1. Al7 Cu5 (Amm2): MACE-MPA-0 (machine-learned potential) cell volume V (24 atoms) 337.7 Å³
2. Al3 Ni2 Sr1 (P6/mmm): hybrid DFT (HSE06) cell volume 103.2 Å³, number of formula units Z 1
3. ullmannite-type PdSbSe: DFT (PBEsol) unit cell volume (Z = 4) 251.5 Å³, volume per atom 20.96 Å³
4. FrCs5H2F4 (C2/m): DFT (r2SCAN) unit-cell volume (24 atoms) 695.2 Å³
5. Ga3As2Sb (Cc): MACE-MPA-0+D3(BJ) (machine-learned potential) conventional cell volume 593.0 Å³, number of formula units Z 4
6. C2 F4 Lu3 Sc1 (Cm): hybrid DFT (HSE06) conventional cell volume (Z = 2) 272.3 Å³, volume per atom 13.61 Å³
7. Cr3 Mn2 Si9 Zn1 (I4mm): DFT (r2SCAN) unit-cell volume (Z = 2) 347.4 Å³, volume per atom 11.58 Å³
8. Sn2GeS4 (Cc): DFT (r2SCAN) conventional cell volume 804.4 Å³, number of formula units Z 4
9. Be3 Mg1 N4 Si1 (P2_1/m): DFT (r2SCAN) volume of the unit cell (18 atoms) 144.0 Å³
10. ordered Hf0.25Zr0.75S2 (C2/m): DFT (r2SCAN) unit cell volume (24 atoms) 469.2 Å³
11. C14 TiCr2 (P6_3/mmc): BEEF-vdW volume of the conventional unit cell 162.0 Å³, number of atoms in the cell 12
12. Hf2Ti2Si3 (C2/m): DFT (PBEsol) volume of the unit cell (Z = 2) 229.2 Å³
13. ordered PdGe0.5Si0.5 (Pmc2_1): DFT (PBEsol) volume of the conventional unit cell 121.6 Å³, number of atoms in the cell 8
14. Zn3HgSe4 (P-43m): DFT (LDA) unit-cell volume 183.5 Å³, number of formula units Z 1
15. fluorite-type LuH2: DFT (PBE) volume of the conventional unit cell (12 atoms) 125.9 Å³, volume per atom 10.49 Å³
16. CrAsO4 (Cmcm): r2SCAN+U volume of the unit cell 266.9 Å³, number of formula units Z 4
17. ordered ReS0.5Se0.5Te (P3m1): r2SCAN+rVV10 volume of the conventional unit cell (6 atoms) 131.0 Å³
18. Ge1 P2 Pb1 Pt10 (I4/mmm): DFT (PBEsol) unit-cell volume (28 atoms) 438.1 Å³
19. Ge3 La2 Ni4 Zn1 (P-4m2): DFT (r2SCAN) unit cell volume (10 atoms) 170.3 Å³, volume per atom 17.03 Å³
20. Mo1 Ta2 (Fmmm): DFT (PBEsol) volume of the unit cell 201.9 Å³, number of formula units Z 4, volume per atom 16.83 Å³
21. In2 S2 Se1 (P-3m1): PBE+D3(BJ) volume of the unit cell 134.3 Å³, number of atoms in the cell 5
22. LiNbTe2 (P63/mmc): DFT (r2SCAN) unit cell volume (Z = 2) 183.8 Å³, volume per atom 22.97 Å³
23. Ge2 Nb1 Sb2 Zr1 (P4mm): mBEEF cell volume V (Z = 1) 117.9 Å³, volume per atom 19.65 Å³
24. ordered In0.6Ga0.4P0.6As0.4 (Imm2): MACE-MPA-0+D3(BJ) (machine-learned potential) unit cell volume (20 atoms) 493.5 Å³